With r²SCAN, we obtain for RaCaPb2F8 (P4/mmm) a conventional cell volume (Z = 1) of 207.5 Å³ and a volume per atom of 17.29 Å³. With PBEsol+D3(BJ), we obtain for NaBaBi (No. 216) a conventional cell volume (12 atoms) of 476.9 Å³. With PET-OMat-S (machine-learned potential), we obtain for ScAgTiSe4 (Imma) a conventional cell volume of 677.7 Å³ and a number of formula units Z of 4. Calculations on AlAs (No. 119) with GFN1-xTB (tight binding) yield a conventional cell volume of 86.72 Å³ and a number of formula units Z of 2. Calculations on β-NbRu with GGA-PBE yield a conventional cell volume of 32.22 Å³, a number of atoms in the cell of 2 and a volume per atom of 16.11 Å³. With GGA-PBEsol, we obtain for Sc2LuAlO6 (No. 148) a conventional cell volume (hexagonal axes) of 342.3 Å³ and a number of atoms in the cell of 30. Calculations on Ag5PdSe5 (No. 12) with r²SCAN yield a conventional cell volume (22 atoms) of 466.6 Å³. Calculations on Ge7C (Cm) with r²SCAN yield a conventional cell volume (16 atoms) of 317.8 Å³. Calculations on HfZr2STe5 (No. 8) with r2SCAN+D3(BJ) yield a conventional cell volume (18 atoms) of 535.8 Å³. With PBE+D3(BJ), we obtain for WMoS2Te2 (No. 6) a conventional cell volume of 256.5 Å³ and a number of formula units Z of 2. Calculations on BaSrAuSb (No. 216) with HSE06 yield a conventional cell volume of 531.5 Å³ and a number of formula units Z of 4. With r²SCAN, we obtain for CaAl9Sn5 (P3) a conventional cell volume of 362.2 Å³, a number of formula units Z of 1 and a volume per atom of 24.15 Å³.